Computed values

Crystal & Space group & System & Functional & Remark & Result \\
\hline
AuInTi₆ & #200 & - & DFT (r2SCAN) & - & average volume per atom 17.2 Å³/atom \\
Bi₃GaS₆ & #36 & Biᵢ defect & hybrid DFT (HSE06) & - & (1+/3+) transition level above the valence band 1.47 eV; (1+/3+) transition level below the conduction band 0.67 eV \\
SrMg2FeH8 & P-3m1 & - & DFT (r2SCAN) & - & conduction-band effective mass 0.80 m₀ \\
AsCsSe₂ & #61 & Se_As defect & r2SCAN+rVV10 with HSE06 band edges & - & (1-/0) acceptor level above the valence band 0.97 eV; (1-/0) acceptor level below the conduction band 1.03 eV \\
C₄MnNS₅ & #15 & at a pressure of 1 GPa & HSE12s & - & computed band gap 1.69 eV \\
glassy Te₃₃.₃₃O₆₆.₆₇ & - & F_O defect & hybrid DFT (HSE06) & this method missed its lab check; a learned potential made the glass; only 2 of 6 sites gave a value & standard deviation of the vertical -1 → 0 trap level above the valence band edge, taken over sites 0.25 eV \\
Co₃Ni₃Ru₂Ta₂Ti₂ & #160 & (1,1) superlattice & DFT (r2SCAN) & - & average volume per atom 13.0 Å³/atom \\
Cu₂GeSTe₃Zn & #8 & Te_S defect, in the growth limit that most favours this defect & r2SCAN+rVV10 with HSE06 band edges & Its formation energy is below zero at every Fermi level, so either the crystal takes up this defect in bulk, or a competing phase that would limit it isn't listed & energy of formation for net charge 0 with the electron chemical potential at the VBM -0.22 eV \\
SnBi3 & R-3m & - & r2SCAN+rVV10 & - & ħω_p (intraband, unscreened) 4.59 eV; minimum unscreened ħω_p over polarizations 4.28 eV; energy of the lowest-lying plasmon 13.89 eV; plasmonic quality factor −ε_1/ε_2 at 633 nm 1.0; solar absorptance at zero transmittance 21 %; daylight transmittance of a 10 nm film 13 % \\
Ba₂K₃O₆Pu & #12 & - & r2SCAN shifted to the HSE06 gap & - & threshold energy for direct absorption of 1 per micrometer 3.78 eV; computed absorption onset relative to the band gap 0.70 eV; threshold energy for direct absorption of 10 per micrometer 5.15 eV; absorption coefficient at 589 nm from direct transitions 0.00 per μm; theoretical maximum power conversion efficiency of a 0.5 μm thick solar cell from direct absorption 0.4 % \\
6H-Ba₃Cr₂MoO₉ & - & - & r2SCAN+U & - & electric field gradient (EFG) V_zz at chromium nuclei -1.08 ×10²¹ V/m²; EFG asymmetry (Cr) 0.03; size of the Cr NMR quadrupolar coupling C_Q 3.90 MHz; highest Cr NQR frequency 1.95 MHz; electric field gradient (EFG) V_zz at molybdenum nuclei 1.81 ×10²¹ V/m²; EFG asymmetry (Mo) 0.07 \\
LaOS & #64 & under biaxial strain of -3.6% in the (010) plane & DFT (r2SCAN) & - & computed smallest direct gap 2.496 eV \\